GGA-PBE run on HfWN2 [No. 187] finished: unit cell volume = 44.45 Å³, number of atoms in the cell = 4
MACE-MPA-0 (machine-learned potential) run on Ga2CuAgO4 [No. 187] finished: conventional cell volume (8 atoms) = 96.09 Å³, volume per atom = 12.01 Å³
vdW-DF3-opt1 run on Se2F [No. 12] finished: volume of the unit cell (Z = 4) = 229.5 Å³
r²SCAN run on EuRu4B4 [I41/acd] finished: unit cell volume (72 atoms) = 843.8 Å³
r²SCAN+rVV10 run on LaAsTe [No. 62] finished: cell volume V = 341.5 Å³, number of formula units Z = 4
GGA-PBEsol run on LuScSi2O7 [C2] finished: unit cell volume = 263.7 Å³, number of formula units Z = 2, volume per atom = 11.98 Å³
GGA-PBEsol run on TiBiAl2O6 [No. 123] finished: volume of the conventional unit cell = 99.35 Å³, number of formula units Z = 1, volume per atom = 9.935 Å³
PBE+D3 run on CdZn2Te3 [No. 156] finished: unit cell volume = 184.9 Å³, number of formula units Z = 1
CHGNet 0.3.0+D3(BJ) (machine-learned potential) run on delta-GaSe [No. 186] finished: unit cell volume = 381.3 Å³, number of formula units Z = 8
GGA-PBEsol run on B1 AgBr finished: unit cell volume = 182.6 Å³, number of formula units Z = 4
r²SCAN+U run on Mg3Ni2Fe3GaO11 [R3m] finished: unit cell volume (hexagonal axes) = 644.4 Å³, number of formula units Z = 3, volume per atom = 10.74 Å³
SCAN run on Au3Ag2 [No. 123] finished: unit-cell volume = 171.6 Å³, number of atoms in the cell = 10
GGA-PBE run on Li6ZnCl8 [No. 225] finished: unit cell volume = 1099 Å³, number of atoms in the cell = 60
SevenNet-l3i5 (machine-learned potential) run on BaAu2PbO4 [No. 12] finished: unit cell volume (16 atoms) = 321.9 Å³
r²SCAN+rVV10 run on CaCoO2 [No. 65] finished: cell volume V (16 atoms) = 188.1 Å³
MACE-MPA-0 (machine-learned potential) run on Ru2CoPdSi8 [No. 166] finished: cell volume V (hexagonal axes) = 537.8 Å³, number of atoms in the cell = 36